Simulation summary

With r2SCAN meta-GGA, we obtain for AlNaO<sub>2</sub> [Pna2<sub>1</sub>, no. 33] an energy spacing of the two uppermost valence bands of 0.00 eV.